Simulation summary

KCrSnS4 (space group No. 6), at 300 kelvin; DFT (r2SCAN); lattice thermal conductivity within one 100 nm grain (a): 2.5 W/(m K); lattice thermal conductivity within one 100 nm grain (b): 3.7 W/(m K); lattice thermal conductivity within one 100 nm grain (c): 0.79 W/(m K)
LiMg7Ti8O24 (space group No. 146); r2SCAN+U; energy of formation: -3.1 eV per atom
Pna21 MgGeN2(100) on Pmc21 AlInN2(010) [wurtzite (10-10)]; r2SCAN+rVV10 with HSE06 band edges; valence offset (film less substrate): -0.482 eV; conduction offset (film less substrate): 1.17 eV
D0c Pt3Al, (101)-oriented surface, Pt-terminated, with PtAl beneath; DFT (r2SCAN); work function: 5.2 eV
MgAg2Mn2O6 (space group No. 148); DFT (r2SCAN); net moment: 0.5 μB per atom
LaAsS3 (space group No. 11); DFT (r2SCAN); electron mass (at 5° from a): 0.33 m_e; electron mass (along b): 0.47 m_e; electron mass (at 5° from the normal to the ab plane): 1.5 m_e
Sr2InSi (space group No. 38); PET-OMAD-S (machine-learned potential); shear modulus (Hill average): 21.88 GPa; Young's modulus (Hill average): 54.02 GPa; Poisson's ratio (Hill average): 0.234; longitudinal speed of sound in a polycrystal: 3.836 km/s; transverse speed of sound in a polycrystal: 2.260 km/s; elastic Debye temperature: 237.8 K
La2Pd3GaAl4 (space group No. 115); DFT (r2SCAN); colour CIELAB (L*): 80; colour CIELAB (a*): -1; colour CIELAB (b*): 5; colour CIELAB (C*): 5
BaMoF6 (space group P-1), (10-1) surface, ending in F over F, F and BaMo, from the bulk band edges; r2SCAN+U; surface ionization energy: 7.1 eV
Si2N2O (space group Cmc21), vacancy of Si next to interstitial H; PBE0 (remark: v_Si(-3) may not be converged; v_Si can rearrange into a lower defect); binding energy (positive if they attract) (v_Si(-3) + H_i(+1) → v_Si–H_i(-2)): 4.24 eV
In4Ga3As7 (space group R3m); DFT (PBEsol); elastic constant C44: 27.39 GPa; Poisson's ratio (Hill average): 0.281; Vickers hardness (empirical estimate): 4.628 GPa; longitudinal speed of sound in a polycrystal: 4.283 km/s; transverse speed of sound in a polycrystal: 2.365 km/s; elastic Debye temperature: 265.4 K
LaY5S6 (space group No. 12); DFT (r2SCAN); elastic constant (C44): 76.6 GPa; elastic constant (C55): 76.2 GPa; elastic constant (C66): 50.6 GPa; elastic constant (C15): -36.4 GPa; elastic constant (C25): 36.1 GPa; elastic constant (C35): -0.1 GPa